Ca4SiTe2 [I-42d, No. 122] / r²SCAN, harmonic, at constant volume / harmonic heat capacity C_V at 298 K (r2SCAN) 166.6 J/(mol K)
MgCu2SiS2Se2 [Fmm2, No. 42] / PET-OMAD-S (machine-learned potential) / lowest Γ-point phonon frequency excluding acoustic modes (imaginary reported as negative) 58.31 cm^-1 / direction-averaged CLTE at 300 K 7.244 ppm/°C / heat-capacity-weighted average of the mode Grüneisen parameters at 300 K 0.830 / C_P(T = 300 K) 180.40 J/(mol K) / 298.15 K entropy 250.40 J/(mol K)
a-Ge–Te–Se–S (14 at.% Ge, 34 at.% Te, 30 at.% Se and 22 at.% S) / r²SCAN+rVV10 (remark: a learned potential made the glass) / vibrational entropy (300 K) 5.06 k_B per atom / E_ZPE 27.5 meV/atom
Sr2Pd3AgIn4 [P-4m2, No. 115] / r²SCAN / E_hull 38 meV/atom / energy of cohesion 3.43 eV/atom / Fermi-level density of states 0.49 per eV per atom / bare electronic specific heat coefficient γ 11.6 mJ/(mol K²) / volumetric mass density 7.36 g/cm^3
lizardite Mg3Si2O5(OH)4 [P63cm, No. 185] / r²SCAN+rVV10 / heat capacity at constant volume (50 K) 16 J/(mol K) / heat capacity at constant volume (100 K) 72 J/(mol K) / heat capacity at constant volume (200 K) 191 J/(mol K) / heat capacity at constant volume (298 K) 268 J/(mol K) / heat capacity at constant volume (600 K) 364 J/(mol K) / heat capacity at constant volume (1000 K) 400 J/(mol K) [experiment: Mg3Si2O5(OH)4 (chrysotile, antigorite): heat capacity = 274.05 J/(mol K) (298 K)]
MnPd5Sn3 [P63/mcm] / r²SCAN / E_hull 46 meV/atom / energy of cohesion 4.20 eV/atom / Fermi-level density of states 0.28 per eV per atom / bare electronic specific heat coefficient γ 5.94 mJ/(mol K²) / volumetric mass density 10.26 g/cm^3 / E_form (SOC) -0.471 eV/atom
Pt2In3 (Pt → Ni substitution at 2 of 8 Pt sites) / r²SCAN / excess volume relative to the pure elements -8.69 % / ΔH_f -0.4970 eV/atom / formation energy relative to competing phases 0.0503 eV/atom
Co4LiGaGe2 [P4/mmm, No. 123], periodic 1/1 multilayer / PBEsol+DMFT / Sommerfeld coefficient 15.592 mJ/(mol K²)
TiPdIn [Cmcm, No. 63], constrained to the HfPdIn lattice / PBEsol+DMFT / Sommerfeld coefficient 10.536 mJ/(mol K²)
Mg2SrO3 [P-3m1, No. 164] / r²SCAN / lowest Γ-point phonon frequency excluding acoustic modes (imaginary reported as negative) 136.6 cm^-1 / direction-averaged CLTE at 300 K 12.93 ppm/°C / α_⊥c(300 K) 13.64 ppm/°C / c-axis coefficient of thermal expansion (CTE) at 300 K 11.51 ppm/°C / heat-capacity-weighted average of the mode Grüneisen parameters at 300 K 1.749 / C_P(T = 300 K) 124.50 J/(mol K)
Pd12Al3Sb [P4/mmm] / r²SCAN / E_hull 42 meV/atom / energy of cohesion 4.46 eV/atom / Fermi-level density of states 0.64 per eV per atom / bare electronic specific heat coefficient γ 24.0 mJ/(mol K²) / volumetric mass density 10.28 g/cm^3 / E_form (SOC) -0.550 eV/atom
RuNi6Pd2 [Immm] / PBEsol+DMFT / Sommerfeld coefficient 84.267 mJ/(mol K²)